First-principles data

DFT-r2SCAN run on HfFeAl (Imma) finished: current spin polarization P (majority minus minority) = 16 %, smallest principal plasma frequency = 3.05 eV, highest Drude plasma frequency along any direction = 4.41 eV, ρλ = 14.3 10⁻¹⁶ Ω m², ρ0λ along the optimal transport axis = 11.4 10⁻¹⁶ Ω m², highest ρλ among the transport axes = 22.1 10⁻¹⁶ Ω m²
r2SCAN+rVV10 run on CsNb2S4 (Pnnm) finished: current spin polarization P (majority minus minority) = 0.00 %, r.m.s. velocity on the Fermi surface = 3.32 10⁵ m/s, smallest principal plasma frequency = 0.16 eV, ρλ = 37.9 10⁻¹⁶ Ω m², ρ0λ along the optimal transport axis = 23.3 10⁻¹⁶ Ω m², a-axis plasma frequency = 2.68 eV
DFT-r2SCAN run on CsCl-type TaW finished: current spin polarization P (majority minus minority) = 0.00 %, smallest principal plasma frequency = 8.06 eV, highest Drude plasma frequency along any direction = 8.06 eV, ρλ = 6.2 10⁻¹⁶ Ω m², ρ0λ along the optimal transport axis = 6.2 10⁻¹⁶ Ω m², highest ρλ among the transport axes = 6.2 10⁻¹⁶ Ω m²
DFT-r2SCAN run on Ca4N4Os (No. 2) finished: current spin polarization P (majority minus minority) = 0.00 %, smallest principal plasma frequency = 0.27 eV, highest Drude plasma frequency along any direction = 0.45 eV, ρλ = 421.9 10⁻¹⁶ Ω m², ρ0λ along the optimal transport axis = 302.1 10⁻¹⁶ Ω m², highest ρλ among the transport axes = 657.5 10⁻¹⁶ Ω m²